r²SCAN run on CaZr2Ni9 in R-3m finished: cell volume V (hexagonal axes, Z = 3) = 482.4 Å³
HSE06 run on O7Os2Y2 pyrochlore finished: cell volume V (88 atoms) = 1050 Å³
LDA run on Li4CdN2 in R-3m finished: cell volume V (hexagonal axes) = 216.4 Å³, number of atoms in the cell = 21
r2SCAN+rVV10 run on MnInAlSe4 in I-4 finished: cell volume V (Z = 2) = 370.0 Å³
LDA run on AlB2N2P in P3m1, #156 finished: cell volume V = 55.91 Å³, number of atoms in the cell = 6
r²SCAN run on CuLa4LiO8 in Cmmm, #65 finished: cell volume V = 365.7 Å³, number of formula units Z = 2, volume per atom = 13.06 Å³
PBEsol run on Sc4FeBi in C2/c finished: cell volume V (24 atoms) = 527.4 Å³
PBE run on Nb2O15Pb2Se4 in C2/c, #15 finished: cell volume V (Z = 4) = 1524 Å³, volume per atom = 16.56 Å³
optPBE-vdW run on GeSbSe3 in R-3 finished: cell volume V (hexagonal axes) = 852.5 Å³, number of atoms in the cell = 30
r²SCAN run on TaNb3C4 in Cmmm finished: cell volume V = 179.5 Å³, number of formula units Z = 2
r2SCAN+rVV10 run on CaCl4Eu in Cmmm, #65 finished: cell volume V (Z = 2) = 360.2 Å³
r²SCAN run on HfAuAl in F-43m finished: cell volume V (12 atoms) = 242.7 Å³, volume per atom = 20.22 Å³
vdW-DF-cx run on 1T-iridium ditelluride finished: cell volume V (3 atoms) = 71.97 Å³
r²SCAN run on GaInO3 in R3c, #161 finished: cell volume V (hexagonal axes) = 329.7 Å³, number of atoms in the cell = 30
r2SCAN+U run on Fe2O5 in I422, #97 finished: cell volume V (14 atoms) = 211.8 Å³
PBEsol run on Co6MgSi6 in P6/mmm, #191 finished: cell volume V (13 atoms) = 150.4 Å³